First-principles data

Y2FeMoO6 (space group P21/c), start: HSE06; spin-polarised G0W0@HSE06 (with PBEsol+U's spin-orbit coupling added); E$_{g}$ (HSE06+G0W0+SOC): 1.94 eV; splitting between majority- and minority-spin CBMs (HSE06-based G0W0, SOC included): 0.96 eV; onset of unoccupied d states measured from E$_{C}$ (G0W0+SOC, HSE06 starting point): 0.00 eV
Cu$_{2}$ZnMnIn$_{2}$O$_{6}$ (space group Pm), start: HSE06; spin-polarised G0W0@HSE06 (with r2SCAN+U's spin-orbit coupling added); E$_{g}$ (HSE06+G0W0+SOC): 2.07 eV; splitting between majority- and minority-spin CBMs (HSE06-based G0W0, SOC included): 0.00 eV; onset of unoccupied d states measured from E$_{C}$ (G0W0+SOC, HSE06 starting point): 4.21 eV